First-principles data

MgZr5 (P4/mmm) by DFT-r2SCAN → energy above hull (E_hull) 49 meV atom⁻¹, E_coh 4.99 eV/atom, total DOS at the Fermi energy 1.18 per eV per atom, bare electronic specific heat coefficient γ 16.62 mJ/(mol K²), calculated density 5.73 g cm⁻³
DyCu4Ag (F-43m) by DFT-r2SCAN → energy above hull (E_hull) 0.0 meV atom⁻¹, total DOS at the Fermi energy 0.55 per eV per atom, bare electronic specific heat coefficient γ 7.80 mJ/(mol K²), calculated density 9.87 g cm⁻³
Sr2OsN2 (C2/m) by DFT-r2SCAN → energy above hull (E_hull) 138 meV atom⁻¹, E_coh 4.81 eV/atom, total DOS at the Fermi energy 0.37 per eV per atom, bare electronic specific heat coefficient γ 4.30 mJ/(mol K²), calculated density 7.16 g cm⁻³, ΔEf with SOC -0.549 eV/atom
Sc2TiN3 (I4/mmm) by DFT-r2SCAN → energy above hull (E_hull) 22 meV atom⁻¹, E_coh 6.60 eV/atom, total DOS at the Fermi energy 0.23 per eV per atom, bare electronic specific heat coefficient γ 3.18 mJ/(mol K²), calculated density 4.67 g cm⁻³
TbCoSi (P4/nmm) by DFT-r2SCAN → energy above hull (E_hull) 0.0 meV atom⁻¹, total DOS at the Fermi energy 0.41 per eV per atom, bare electronic specific heat coefficient γ 2.91 mJ/(mol K²), calculated density 7.74 g cm⁻³, net non-4f magnetic moment 0.00 μB per formula unit
Ti2IrPdAl2 (P-6m2) by DFT-r2SCAN → energy above hull (E_hull) 82 meV atom⁻¹, E_coh 5.43 eV/atom, total DOS at the Fermi energy 0.77 per eV per atom, bare electronic specific heat coefficient γ 10.98 mJ/(mol K²), calculated density 8.25 g cm⁻³, ΔEf with SOC -0.795 eV/atom
Ta3W2Rh (P4/mmm) by DFT-r2SCAN → energy above hull (E_hull) 31 meV atom⁻¹, E_coh 7.78 eV/atom, total DOS at the Fermi energy 0.72 per eV per atom, bare electronic specific heat coefficient γ 10.14 mJ/(mol K²), calculated density 16.95 g cm⁻³, ΔEf with SOC -0.240 eV/atom
Na2Pd2NpS4 (C2/m) by DFT-r2SCAN → energy above hull (E_hull) 130 meV atom⁻¹, E_coh 4.09 eV/atom, total DOS at the Fermi energy 0.31 per eV per atom, bare electronic specific heat coefficient γ 6.57 mJ/(mol K²), calculated density 5.63 g cm⁻³, ΔEf with SOC -1.144 eV/atom
CoRuSe4 (P2_1/c) by DFT-r2SCAN → energy above hull (E_hull) 22 meV atom⁻¹, E_coh 3.93 eV/atom, total DOS at the Fermi energy 0.25 per eV per atom, bare electronic specific heat coefficient γ 3.60 mJ/(mol K²), calculated density 7.54 g cm⁻³
Rb2PaUSe4 (P2/m) by r2SCAN+rVV10 → energy above hull (E_hull) 15 meV atom⁻¹, E_coh 4.75 eV/atom, total DOS at the Fermi energy 0.35 per eV per atom, bare electronic specific heat coefficient γ 6.56 mJ/(mol K²), calculated density 6.42 g cm⁻³, ΔEf with SOC -1.565 eV/atom
Sr2RhGa (R3m) by r2SCAN+rVV10 → energy above hull (E_hull) 17 meV atom⁻¹, E_coh 3.68 eV/atom, total DOS at the Fermi energy 0.67 per eV per atom, bare electronic specific heat coefficient γ 6.28 mJ/(mol K²), calculated density 4.46 g cm⁻³
Ca2Pd5Ga4 (Fmmm) by DFT-r2SCAN → energy above hull (E_hull) 46 meV atom⁻¹, E_coh 4.03 eV/atom, total DOS at the Fermi energy 0.39 per eV per atom, bare electronic specific heat coefficient γ 10.1 mJ/(mol K²), calculated density 7.15 g cm⁻³
L21 NdAu2In by DFT-r2SCAN (remark: 4f levels left out) → energy above hull (E_hull) 2 meV atom⁻¹, total DOS at the Fermi energy 0.37 per eV per atom, bare electronic specific heat coefficient γ 3.48 mJ/(mol K²), calculated density 12.17 g cm⁻³, ΔEf with SOC -0.757 eV/atom
Ta5Ru6Pt (Immm) by DFT-r2SCAN → energy above hull (E_hull) 32 meV atom⁻¹, E_coh 7.37 eV/atom, total DOS at the Fermi energy 0.47 per eV per atom, bare electronic specific heat coefficient γ 13.2 mJ/(mol K²), calculated density 15.2 g cm⁻³, ΔEf with SOC -0.438 eV/atom
Ca2Pd4P3 (I-4m2) by DFT-r2SCAN → energy above hull (E_hull) 0.0 meV atom⁻¹, E_coh 4.39 eV/atom, total DOS at the Fermi energy 0.34 per eV per atom, bare electronic specific heat coefficient γ 7.20 mJ/(mol K²), calculated density 6.17 g cm⁻³
ScMnC2 (P6_3/mmc) by DFT-r2SCAN → energy above hull (E_hull) 6 meV atom⁻¹, E_coh 6.00 eV/atom, total DOS at the Fermi energy 0.28 per eV per atom, bare electronic specific heat coefficient γ 2.60 mJ/(mol K²), calculated density 4.84 g cm⁻³
Ca4Rh3C5 (C2/m) by DFT-r2SCAN → energy above hull (E_hull) 38 meV atom⁻¹, E_coh 5.51 eV/atom, total DOS at the Fermi energy 0.29 per eV per atom, bare electronic specific heat coefficient γ 8.2 mJ/(mol K²), calculated density 4.33 g cm⁻³
Cs2CuAmCl6 (Fm-3m) by r2SCAN+rVV10 → energy above hull (E_hull) 11 meV atom⁻¹, E_coh 3.68 eV/atom, total DOS at the Fermi energy 0.39 per eV per atom, bare electronic specific heat coefficient γ 9.3 mJ/(mol K²), calculated density 4.60 g cm⁻³, ΔEf with SOC -2.071 eV/atom
BaSr10Ca6 (P-31m) by DFT-r2SCAN → energy above hull (E_hull) 61 meV atom⁻¹, E_coh 1.86 eV/atom, total DOS at the Fermi energy 0.87 per eV per atom, bare electronic specific heat coefficient γ 35.0 mJ/(mol K²), calculated density 2.29 g cm⁻³
Co4NiPt5 (P4/mmm) by DFT-r2SCAN → energy above hull (E_hull) 5 meV atom⁻¹, E_coh 5.33 eV/atom, total DOS at the Fermi energy 0.83 per eV per atom, bare electronic specific heat coefficient γ 19.6 mJ/(mol K²), calculated density 15.86 g cm⁻³, ΔEf with SOC -0.124 eV/atom
Rh2PdSn (I4/mmm) by DFT-r2SCAN → energy above hull (E_hull) 68 meV atom⁻¹, E_coh 4.85 eV/atom, total DOS at the Fermi energy 1.19 per eV per atom, bare electronic specific heat coefficient γ 11.16 mJ/(mol K²), calculated density 11.6 g cm⁻³, ΔEf with SOC -0.288 eV/atom
CaEuRh2Sn4 (Amm2) by DFT-r2SCAN → energy above hull (E_hull) 1 meV atom⁻¹, E_coh 4.23 eV/atom, total DOS at the Fermi energy 0.47 per eV per atom, bare electronic specific heat coefficient γ 8.96 mJ/(mol K²), calculated density 7.98 g cm⁻³, ΔEf with SOC -0.711 eV/atom
RuRhGa2 (Fm-3m) by DFT-r2SCAN → energy above hull (E_hull) 0.0 meV atom⁻¹, E_coh 4.93 eV/atom, total DOS at the Fermi energy 0.25 per eV per atom, bare electronic specific heat coefficient γ 2.40 mJ/(mol K²), calculated density 10.61 g cm⁻³
K2BH4 (P2_1/m) by r2SCAN+rVV10 → energy above hull (E_hull) 33 meV atom⁻¹, E_coh 2.86 eV/atom, total DOS at the Fermi energy 0.12 per eV per atom, bare electronic specific heat coefficient γ 2.03 mJ/(mol K²), calculated density 1.07 g cm⁻³
Sc6GeP2Se3 (C2/m) by DFT-r2SCAN → energy above hull (E_hull) 5 meV atom⁻¹, E_coh 5.24 eV/atom, total DOS at the Fermi energy 0.34 per eV per atom, bare electronic specific heat coefficient γ 9.6 mJ/(mol K²), calculated density 4.43 g cm⁻³
CaRu2Si2 (Fddd) by DFT-r2SCAN → energy above hull (E_hull) 35 meV atom⁻¹, E_coh 5.55 eV/atom, total DOS at the Fermi energy 0.19 per eV per atom, bare electronic specific heat coefficient γ 2.25 mJ/(mol K²), calculated density 5.41 g cm⁻³
K7Pt4(CN)16·6H2O (P-1) by r2SCAN+rVV10 → energy above hull (E_hull) 151 meV atom⁻¹, E_coh 4.97 eV/atom, total DOS at the Fermi energy 0.016 per eV per atom, bare electronic specific heat coefficient γ 2.4 mJ/(mol K²), calculated density 3.01 g cm⁻³, ΔEf with SOC -0.445 eV/atom
Ti2RhGa (P4/mmm) by DFT-r2SCAN → energy above hull (E_hull) 67 meV atom⁻¹, E_coh 5.05 eV/atom, total DOS at the Fermi energy 0.81 per eV per atom, bare electronic specific heat coefficient γ 7.68 mJ/(mol K²), calculated density 7.37 g cm⁻³
CuS2F (C222_1) by r2SCAN+rVV10 → energy above hull (E_hull) 36 meV atom⁻¹, E_coh 3.53 eV/atom, total DOS at the Fermi energy 0.12 per eV per atom, bare electronic specific heat coefficient γ 1.12 mJ/(mol K²), calculated density 3.87 g cm⁻³
CaPt2Zn4 (P4_2/mnm) by DFT-r2SCAN → energy above hull (E_hull) 0.0 meV atom⁻¹, E_coh 3.41 eV/atom, total DOS at the Fermi energy 0.29 per eV per atom, bare electronic specific heat coefficient γ 4.76 mJ/(mol K²), calculated density 9.69 g cm⁻³, ΔEf with SOC -0.627 eV/atom
SrLa2Au2 (P4/mbm) by DFT-r2SCAN → energy above hull (E_hull) 56 meV atom⁻¹, E_coh 3.97 eV/atom, total DOS at the Fermi energy 1.21 per eV per atom, bare electronic specific heat coefficient γ 14.30 mJ/(mol K²), calculated density 8.36 g cm⁻³, ΔEf with SOC -0.697 eV/atom
Sr3FeRuO7 (I4mm) by r2SCAN+U → energy above hull (E_hull) 40 meV atom⁻¹, total DOS at the Fermi energy 0.09 per eV per atom, bare electronic specific heat coefficient γ 2.4 mJ/(mol K²), calculated density 5.59 g cm⁻³